Formula & Space group & Functional & Result \\
\hline
Ga₄Sb₃P & P4̄3m & HISS & cell volume V 208.2 Å³; number of formula units Z 1 \\
CdCu₂ & I4₁/amd & r2SCAN & volume of the unit cell (Z = 4) 173.0 Å³; volume per atom 14.42 Å³ \\
RbTl₂HCl₄ & Fmm2 & r²SCAN+rVV10 & cell volume 1022 Å³; number of atoms in the cell 32 \\
CuAl2-type Zr₂Ni & - & EAM (force field) & unit-cell volume (12 atoms) 213.4 Å³; volume per atom 17.78 Å³ \\
CaLaIrCu & P3m1 & PBEsol & unit-cell volume 94.62 Å³; number of formula units Z 1 \\
SrZnSi2O6 & C2/c & PBEsol & unit cell volume (40 atoms) 466.2 Å³ \\
CoAg₅ & P4/mmm & EAM (force field) & unit-cell volume (Z = 1) 96.91 Å³; volume per atom 16.15 Å³ \\
C14 TiCr₂ & - & SevenNet-l3i5 (machine-learned potential) & unit cell volume (12 atoms) 161.6 Å³ \\
Dy₃Co₆Sn₅ & Immm & r²SCAN+rVV10 & volume of the conventional unit cell 510.4 Å³; number of formula units Z 2; volume per atom 18.23 Å³ \\
cubic Laves phase LaAl₂ & Fd3̄m & PBE & unit-cell volume 540.3 Å³; number of atoms in the cell 24 \\
TaNbInC & P3̄m1 & HSE06 & unit cell volume 124.2 Å³; number of atoms in the cell 8 \\
BaSnBi₂ & Cmcm & r²SCAN+rVV10 & volume of the unit cell (16 atoms) 552.2 Å³ \\
Sr₂PtO₃ & Immm & r2SCAN & cell volume 183.0 Å³; number of formula units Z 2 \\
Cd2PbGeP4 & I-4 & LDA & cell volume (Z = 2) 379.4 Å³ \\
SrMg2As2 & P-3m1 & LDA & unit-cell volume (5 atoms) 118.8 Å³ \\
K2Te & Fm-3m & PBE+D3(BJ) & unit cell volume (12 atoms) 536.4 Å³ \\